{"compound": "Hf2(PO4)2(SO4)", "space_group": "Cc", "method": "DFT (r2SCAN)", "formation energy per atom [eV per atom]": -2.73}